{"compound": "orthorhombic BAlIn₂N₃P", "space_group": "No. 38", "method": "PET-OMat-S (machine-learned potential)", "B0 [GPa]": 133}
{"compound": "triclinic AgBiP₂S₆", "space_group": "No. 2", "system": "arsenic-on-sulfur substitution, Wyckoff 2i, at 0.32 0.3 0.03 in direct coordinates", "method": "r2SCAN+rVV10 with HSE06 band edges", "ZPL of the conduction-band-to-defect transition (initial charge state +1) [eV]": 1.01}